{"formula": "YbPtZn", "sg": "Pnma, No. 62", "xc": "r2SCAN meta-GGA", "unit cell volume [Å³]": 229.1, "number of atoms in the cell": 12, "volume per atom [Å³]": 19.09}
{"formula": "Ag₄₇BiS₂₄", "sg": "Amm2, No. 38", "xc": "r2SCANh", "unit cell volume (Z = 2) [Å³]": 3020, "volume per atom [Å³]": 20.97}
{"formula": "Bi₃O", "sg": "P6₃/mcm, No. 193", "xc": "SevenNet-0 (machine-learned potential)", "unit cell volume (8 atoms) [Å³]": 191.9}
{"formula": "LaRu2GeAs", "sg": "I4mm", "xc": "vdW-DF3-opt1", "unit cell volume (Z = 2) [Å³]": 184.7}
{"formula": "Ti2MnFeRh2Al2", "sg": "P-4m2", "xc": "r2SCAN meta-GGA", "unit cell volume (Z = 1) [Å³]": 106.5}
{"formula": "CuIr₃", "sg": "Cmmm, No. 65", "xc": "r2SCAN meta-GGA", "unit cell volume [Å³]": 109.9, "number of formula units Z": 2}
{"formula": "MnNbSi₂", "sg": "P2₁, No. 4", "xc": "MACE-MPA-0 (machine-learned potential)", "unit cell volume (8 atoms) [Å³]": 115.2, "volume per atom [Å³]": 14.40}
{"formula": "Sn₅SSe₄", "sg": "R-3m, No. 166", "xc": "DFT-LDA", "unit cell volume (hexagonal axes) [Å³]": 753.4, "number of atoms in the cell": 30}
{"formula": "Zn₃SSe₂", "sg": "Imm2, No. 44", "xc": "GGA-PBE", "unit cell volume [Å³]": 268.9, "number of atoms in the cell": 12, "volume per atom [Å³]": 22.41}
{"formula": "RbPbIO₆", "sg": "P6₃22, No. 182", "xc": "r2SCAN meta-GGA", "unit cell volume [Å³]": 323.6, "number of formula units Z": 2}
{"formula": "CsCaYCl₆", "sg": "P-31c, No. 163", "xc": "GGA-PBE", "unit cell volume (Z = 2) [Å³]": 676.8}
{"formula": "CrRu₃", "sg": "P6₃/mmc, No. 194", "xc": "r2SCAN meta-GGA", "unit cell volume (8 atoms) [Å³]": 107.3}
{"formula": "Ca6SiGeN2", "sg": "Fm-3m", "xc": "r2SCAN meta-GGA", "unit cell volume [Å³]": 877.7, "number of formula units Z": 4}
{"formula": "YScAl2N4", "sg": "C2/m", "xc": "r2SCAN meta-GGA", "unit cell volume (Z = 2) [Å³]": 171.5, "volume per atom [Å³]": 10.72}
{"formula": "TlGeTe₃", "sg": "P2₁/m, No. 11", "xc": "PET-OMat-S (machine-learned potential)", "unit cell volume [Å³]": 318.2, "number of formula units Z": 2, "volume per atom [Å³]": 31.82}
{"formula": "Mn₂₂AlC₆", "sg": "Fm-3m, No. 225", "xc": "r2SCAN meta-GGA", "unit cell volume (116 atoms) [Å³]": 1228}
{"formula": "MgCd₄Te₅", "sg": "I-4m2, No. 119", "xc": "PET-OMat-S (machine-learned potential)", "unit cell volume [Å³]": 719.7, "number of formula units Z": 2}
{"formula": "Nb4Al3", "sg": "P6/mmm", "xc": "mBEEF", "unit cell volume (Z = 1) [Å³]": 115.2}
{"formula": "spherocobaltite (cobalt carbonate)", "xc": "SevenNet-l3i5 (machine-learned potential)", "unit cell volume (hexagonal axes) [Å³]": 290.7, "number of atoms in the cell": 30, "volume per atom [Å³]": 9.691}
{"formula": "In3Al2P3As2", "sg": "Imm2", "xc": "N12", "unit cell volume [Å³]": 475.9, "number of atoms in the cell": 20}
{"formula": "lanthanum scandate", "sg": "P-3m1, No. 164", "xc": "GGA-PBE", "unit cell volume [Å³]": 139.9, "number of formula units Z": 2}
{"formula": "Fe₈Co₄Si₃Ge", "sg": "P-43m, No. 215", "xc": "MACE-MPA-0 (machine-learned potential)", "unit cell volume (16 atoms) [Å³]": 180.4}
{"formula": "Pb₂MnO₄", "sg": "P-42₁c, No. 114", "xc": "RPBE", "unit cell volume [Å³]": 933.5, "number of formula units Z": 8}
{"formula": "yttrium trialuminide", "sg": "P6₃/mmc, No. 194", "xc": "r2SCAN meta-GGA", "unit cell volume (Z = 4) [Å³]": 308.2, "volume per atom [Å³]": 19.26}
{"formula": "Ba₂BiScO₆", "sg": "Fm-3m, No. 225", "xc": "r2SCANh", "unit cell volume (Z = 4) [Å³]": 583.6, "volume per atom [Å³]": 14.59}
{"formula": "Nb₃Ga₄", "sg": "Immm, No. 71", "xc": "PET-MAD-S 1.6 (machine-learned potential)", "unit cell volume (Z = 2) [Å³]": 230.3}
{"formula": "Y2VAsO8", "sg": "I-4", "xc": "vdW-DF3-opt2", "unit cell volume (Z = 2) [Å³]": 283.7, "volume per atom [Å³]": 11.82}
{"formula": "β′-AuZn", "xc": "MS2", "unit cell volume (2 atoms) [Å³]": 30.53}
{"formula": "Ba₂Ag₂Al", "sg": "Immm, No. 71", "xc": "r2SCAN meta-GGA", "unit cell volume (Z = 2) [Å³]": 305.9, "volume per atom [Å³]": 30.59}
{"formula": "VCoSi", "sg": "F-43m, No. 216", "xc": "r2SCAN meta-GGA", "unit cell volume [Å³]": 155.9, "number of formula units Z": 4, "volume per atom [Å³]": 12.99}
{"formula": "HfPdCu", "sg": "P4/nmm, No. 129", "xc": "r2SCAN meta-GGA", "unit cell volume [Å³]": 95.88, "number of atoms in the cell": 6, "volume per atom [Å³]": 15.98}
{"formula": "LiNbO3-type zinc metatitanate", "sg": "R3c, No. 161", "xc": "rigid-ion Morse (force field)", "unit cell volume (hexagonal axes, 30 atoms) [Å³]": 303.4}